{"formula": "AlInN2(010) [wurtzite (10-10)] covered by CuTe(001)", "xc": "r²SCAN+rVV10", "remark": "this method failed a lab check: work of separation", "work of separation (WoS) [J/m2]": 0.52}
{"formula": "CrB(111) covered by Nb2AlC(0001)", "xc": "r²SCAN+rVV10", "work of separation (WoS) [J/m2]": 5.30, "minimum interfacial distance [Å]": 2.20, "ΔΦ (Nb2AlC relative to CrB) [eV]": -0.30}
{"formula": "ZnO(10-10) covered by Ca2GeO4(100)", "xc": "r²SCAN+rVV10", "work of separation (WoS) [J/m2]": 1.85, "minimum interfacial distance [Å]": 2.01, "potential step due to the interface dipole [eV]": -2.64}
{"formula": "NiSi3P4(100) covered by BaSe3(001)", "xc": "r²SCAN+rVV10", "work of separation (WoS) [J/m2]": 1.24, "minimum interfacial distance [Å]": 2.22, "potential step due to the interface dipole [eV]": -0.16}
{"formula": "Fm-3m SrO(100) on R-3c LaAlO3(10-14), fit 2", "xc": "r²SCAN+rVV10", "work of separation (WoS) [J/m2]": 0.759, "minimum interfacial distance [Å]": 2.38, "potential step due to the interface dipole [eV]": -1.40}
{"formula": "CdCN2(11-20) covered by ThO2(110)", "xc": "r²SCAN+rVV10", "work of separation (WoS) [J/m2]": 1.02, "minimum interfacial distance [Å]": 2.20, "potential step due to the interface dipole [eV]": -1.18}
{"formula": "CoPt(001) covered by CuAl2(211)", "xc": "r²SCAN+rVV10", "work of separation (WoS) [J/m2]": 4.13, "minimum interfacial distance [Å]": 2.43, "ΔΦ (CuAl2 relative to CoPt) [eV]": -0.974}
{"formula": "t-ZrO2(100) covered by trigonal SiO2(10-10)", "xc": "r²SCAN+rVV10", "work of separation (WoS) [J/m2]": 2.43, "minimum interfacial distance [Å]": 1.61, "potential step due to the interface dipole [eV]": 2.10}